Simulation summary

| Formula | Space group | Functional | Interband ε_2 at 3 eV | Interband ε_2 at 5 eV |
|---|---|---|---|---|
| MnFeAl₂ | I4/mmm | DFT (r2SCAN) | 16 | 12 |